DFT results

crystal & symmetry & functional & remark & result \\
\hline
Ra2MgSeO6 & Fm-3m & DFT-HSE06 & - & unit-cell volume (Z = 4) 530.8 Å³; volume per atom 13.27 Å³ \\
Ba$_2$GeN & Pnma & r2SCAN+rVV10 & - & unit cell volume 440.3 Å³; number of atoms in the cell 16 \\
ZnMn$_2$CrO$_6$ & R3 & DFT-PBEsol & - & cell volume (hexagonal axes) 286.1 Å³; number of atoms in the cell 30; volume per atom 9.535 Å³ \\
LiSr3NbO6 & R-3c & r2SCAN+D3(BJ) & - & cell volume (hexagonal axes, Z = 6) 917.5 Å³ \\
RbPSe$_3$ & Immm & PBEsol+D3(BJ) & doubtful: it relaxed to a cell whose proportions differ from the given one's by over 8% & conventional cell volume 528.3 Å³; number of atoms in the cell 20 \\
BaB$_4$Se$_7$ & Pmn2$_1$ & DFT-r2SCAN & - & unit cell volume 477.4 Å³; number of atoms in the cell 24 \\
BaCuSi$_2$ & Pmmn & DFT-r2SCAN & - & conventional cell volume 174.4 Å³; number of atoms in the cell 8 \\
Nb$_3$Ru & Fm-3m & DFT-r2SCAN & - & unit cell volume (16 atoms) 265.9 Å³ \\
CoPd$_3$Ni$_2$ & C2/m & EAM (force field) & - & unit cell volume 158.4 Å³; number of formula units Z 2 \\
Ag2CS3 & P21/m & DFT-r2SCAN & - & volume of the conventional unit cell 251.2 Å³; number of atoms in the cell 12 \\
Na$_2$Li$_2$Cu$_2$Se$_3$ & I4mm & DFT-HSE06 & - & conventional cell volume (Z = 2) 334.8 Å³ \\
La$_3$N$_2$Br$_3$ & Cmcm & DFT-PBE & - & unit cell volume 846.4 Å³; number of formula units Z 4; volume per atom 26.45 Å³ \\
ZnPdF$_4$ & C2/c & DFT-r2SCAN & - & cell volume V 296.4 Å³; number of formula units Z 4 \\
AuF & Fm-3m & DFT-r2SCAN & - & cell volume V (Z = 4) 123.5 Å³; volume per atom 15.44 Å³ \\
Zn$_{16}$Ta$_7$SbN$_{24}$ & Pm & r2SCANh & - & conventional cell volume (48 atoms) 604.3 Å³; volume per atom 12.59 Å³ \\
Cd2Si2PAs3 & C2 & DFT-PBEsol & - & cell volume V (16 atoms) 366.7 Å³; volume per atom 22.92 Å³ \\